Computed values

Within DFT-PBE, InN is found to have a theoretical bandgap energy of 0.0 eV. In experiments on it, the band gap is 0.67 eV (wurtzite, 300 K).

Within DFT-r2SCAN, VNiAs2 (Pnma) is found to have a theoretical bandgap energy of 0.0 eV.

HoSe$_{4}$Tl$_{2}$Y (P2/m) was studied in DFT-HSE06 (remark: 4f levels left out), where its theoretical bandgap energy equals 1.7 eV.

BaC$_{2}$W (P2$_{1}$/c) was studied in r2SCAN+rVV10, where its theoretical bandgap energy equals 0.0 eV.